Calculated properties

formula	space group	theory	result
IrAg₂Zn₈	No. 71	PBEsol	volume of the conventional unit cell (Z = 2) 321.5 Å³; volume per atom 14.61 Å³
FeSi-type osmium monosilicide	-	PET-MAD-S 1.6 (machine-learned potential)	cell volume V (Z = 4) 107.5 Å³
Li₂Fe₃O₅	No. 12	r2SCAN+U	unit cell volume (40 atoms) 374.8 Å³; volume per atom 9.370 Å³
UCo4Al	F-43m	HISS	cell volume (Z = 4) 298.8 Å³
PbZnO2	P3121	PBE	volume of the conventional unit cell 193.9 Å³; number of formula units Z 3
LaRuSi₂	No. 11	r²SCAN	cell volume V (Z = 2) 153.1 Å³
NiO	P63/mmc	r2SCAN+U	unit cell volume (4 atoms) 36.92 Å³
Pb₂CdS₂Se	No. 156	N12	volume of the unit cell 148.9 Å³; number of formula units Z 1